When the Mössbauer signal from 119Sn nuclei in YGaSn2 intermetallic [I4/mmm, No. 139] is calculated with r2SCAN, the Sn IS vs. CaSnO3 or SnO2 is 2.19 mm/s, the Sn quadrupole splitting is 0.90 mm/s, the electric field gradient (EFG) Vzz at tin nuclei is -10.8 ×10²¹ V/m² and the EFG asymmetry parameter η at the Sn site is 0.00.

When Ni9CuGe2 (nickel copper germanide) [P4/mmm, No. 123] is calculated with r2SCAN, the Fermi-level DOS projected onto Ni 3d orbitals (per eV per Ni atom) is 0.86, the Fermi-level DOS projected onto Cu 3d orbitals (per eV per Cu atom) is 0.37, the Fermi-level DOS projected onto Ge 4s orbitals (per eV per Ge atom) is 0.094 and the Fermi-level DOS projected onto Ge 4p orbitals (per eV per Ge atom) is 0.17.